tetragonal MgZn7Te8 (magnesium zinc telluride) [I-42m, no. 121] / PET-OMAD-S (machine-learned potential) / elastic stiffness coefficient c44 28.43 GPa / polycrystalline Poisson's ratio ν (Hill average) 0.302 / aggregate compressional wave velocity VP 3.707 km s⁻¹ / transverse acoustic velocity vT in polycrystalline form 1.975 km s⁻¹ / elastic Debye temperature θD 214.7 K
orthorhombic Ag-Cu-Ni-Sn compound Ag3CuNi2Sn2 [Amm2, no. 38] / GGA-PBEsol / atomic volume 16 Å^3/atom